{"formula": "LuCrO4", "sg": "I41/amd", "case": "(110) surface, 4.9 Å film", "xc": "r²SCAN", "surface ionisation energy [eV]": 5.64}
{"formula": "rhombohedral Rb2HgZrCl6", "sg": "R-3, rhombohedral", "xc": "r2SCAN+rVV10", "E_f [eV atom⁻¹]": -2.01}
{"formula": "hexagonal Ti6In2Ge", "sg": "P-62m, hexagonal", "xc": "r²SCAN", "avg. Bader charge (Ti) [e]": 0.88, "avg. Bader charge (In) [e]": -1.55, "avg. Bader charge (Ge) [e]": -2.19}
{"formula": "tetragonal zinc molybdate (ZnMoO4)", "sg": "I-4, tetragonal", "case": "without spin polarization", "xc": "r²SCAN", "volumetric mass density [g cm⁻³]": 2.56, "cohesive energy [eV atom⁻¹]": 5.02, "measured": "ZnMoO4 (P-1): density 4.34 g/cm³"}
{"formula": "GdPdHg", "sg": "P-62m", "xc": "r²SCAN", "calculated band gap with SOC [eV]": 0.00}
{"formula": "tetragonal Y5InTe4", "sg": "I4/m, tetragonal", "xc": "r2SCAN+rVV10", "net magnetic moment μ [μ_B/atom]": 0.00}
{"formula": "orthorhombic ErSeI", "sg": "Pmmn, orthorhombic", "case": "holes", "xc": "HSE", "Seebeck coefficient α for a doping density of 1e+18/cm³ at 900 K [μV K⁻¹]": 721, "Seebeck coefficient α for a doping density of 1e+19/cm³ at 900 K [μV K⁻¹]": 523, "Seebeck coefficient α for a doping density of 1e+20/cm³ at 900 K [μV K⁻¹]": 328, "Seebeck coefficient α for a doping density of 1e+21/cm³ at 900 K [μV K⁻¹]": 152}
{"formula": "hexagonal EuMg5", "sg": "P6/mmm, hexagonal", "xc": "SevenNet-l3i5 (machine-learned potential)", "remark": "without LO-TO splitting", "highest phonon wavenumber at q = 0 (without LO–TO splitting) [cm^-1]": 266}
{"formula": "cubic HfAu2Al", "sg": "Fm-3m, cubic", "xc": "LDA", "DOS near E_F (about ±0.4 eV) [states/eV per atom]": 0.307}
{"formula": "tetragonal ZrFeIn5", "sg": "P4/mmm, tetragonal", "xc": "r²SCAN", "average volume per atom [Å³/atom]": 21.5}
{"formula": "Nb4AlC3", "sg": "P63/mmc", "xc": "r²SCAN", "average volume per atom [Å³/atom]": 13.0}
{"formula": "monoclinic AgZnGaTe3", "sg": "Cm, monoclinic", "xc": "HSE06+SOC", "intrinsic S at 600 K [μV K⁻¹]": -326, "intrinsic S at 900 K [μV K⁻¹]": -222}